VAu2 on InGaP2(110) by r²SCAN with HSE06 band edges (remark: this method failed its lab check) => n-type Schottky barrier height 0.89 eV, p-type Schottky barrier height 0.84 eV